Calculated properties

When La$_6$BiSe$_5$ (space group C2/m, No. 12) is calculated with r²SCAN+rVV10, the L* value is 53, the redness (a*) is -13, the b* value is -5 and the CIELAB chroma C* is 14.